Computed values

DFT (r2SCAN) predicts that NbVMo6 (Amm2, No. 38) has a formation energy relative to the convex hull of 15 meV per atom, an E_coh of 5.69 eV per atom, a Fermi-level density of states of 0.48 per eV per atom, a band value of the electronic specific heat coefficient of 8.96 mJ/(mol K²) and a density of 9.59 g/cm³.

DFT (r2SCAN) gives Ba3Zn2Ga2 (C2/m, No. 12) a formation energy relative to the convex hull of 61 meV per atom, an E_coh of 2.42 eV per atom, a Fermi-level density of states of 0.78 per eV per atom, a band value of the electronic specific heat coefficient of 12.81 mJ/(mol K²) and a density of 5.00 g/cm³.